DFT results

- ZnO(10-10) on a BiGaO3(010) substrate, lattice match 3: r2SCAN+rVV10 interface separation energy 0.658 J/m^2, shortest interatomic distance across the interface 2.00 Å, interfacial dipole shift 1.24 eV
- β-Al0.75In0.25GaO3/β-Al1.5In0.25Ga0.25O3 on β-Ga2O3(001): a dielectric-dependent hybrid + spin-orbit coupling conduction-band offset (β-Al1.5In0.25Ga0.25O3 minus β-Al0.75In0.25GaO3) 0.424 eV, calculated band gap E_g of β-Al0.75In0.25GaO3 5.50 eV, calculated band gap E_g of β-Al1.5In0.25Ga0.25O3 6.21 eV
- CeKO2 (R-3m): r2SCAN+U shortest Ce–O distance 2.43 Å, shortest K–O distance 2.85 Å
- junction between BaHf0.25Zr0.75O3 and Pb0.5Ba0.5ZrO3, pseudomorphic on Ba0.5Pb0.5SnO3(001): a dielectric-dependent hybrid + spin-orbit coupling valence-band offset (BaHf0.25Zr0.75O3 minus Pb0.5Ba0.5ZrO3) -0.943 eV, calculated band gap E_g of BaHf0.25Zr0.75O3 5.380 eV, calculated band gap E_g of Pb0.5Ba0.5ZrO3 4.218 eV
- Y4TiO4Se4 (C2/m), (20-1) surface, ending in Se over Y, from the bulk band edges: HSE surface EA 4.91 eV
- CsV3O8 (caesium trivanadate) (P21/m), p-type carriers: r2SCAN + spin-orbit coupling (remark: The holes are so heavy that they may hop rather than move in bands, which the calculation assumes) Seebeck coefficient (1e+18 cm⁻³ doping, 300 K) 767 μV/K, Seebeck coefficient (1e+19 cm⁻³ doping, 300 K) 569 μV/K, Seebeck coefficient (1e+20 cm⁻³ doping, 300 K) 370 μV/K, Seebeck coefficient (1e+21 cm⁻³ doping, 300 K) 171 μV/K
- Sn6NiSr2 (P-3m1): r²SCAN calculated SOC-corrected band gap 0.00 eV
- K(110)/TiB(210) interface: r2SCAN+rVV10 work of interfacial separation per unit area 1.01 J/m^2, interfacial work of adhesion (bounded above by 2γ of the metal) 0.26 J/m^2, Young's contact angle 0 °, equilibrium interfacial distance d_0 2.59 Å